Computed values

KNaEuNbO₅ [P4/nmm] by r²SCAN => lattice vibrational entropy at 50 K 18.9 J/(mol K), lattice vibrational entropy at 100 K 62.1 J/(mol K), lattice vibrational entropy at 200 K 146.7 J/(mol K), lattice vibrational entropy at 298 K 213.3 J/(mol K), lattice vibrational entropy at 600 K 352.8 J/(mol K), lattice vibrational entropy at 1000 K 462.6 J/(mol K)
ZrFeCoSi [P4222] by PBEsol+DMFT => coefficient of the T-linear term in the electronic heat capacity 11.020 mJ/(mol K²)
compound AuPb₃ by r²SCAN => (V_compound − V_elements)/V_elements -0.934 %, formation enthalpy ΔHf -24.24 kJ/mol, energy relative to competing phases -0.60 kJ/mol
compound Pd₅Al₃ by r²SCAN => (V_compound − V_elements)/V_elements -6.60 %, formation enthalpy ΔHf -664.8 kJ/mol, energy relative to competing phases 0.232 kJ/mol, elastic modulus (E) 148 GPa, K 174 GPa, modulus of rigidity 55 GPa